At the DFT-r2SCAN level, SrGe (space group Pnma) shows an enthalpy of formation of -0.71 eV/atom.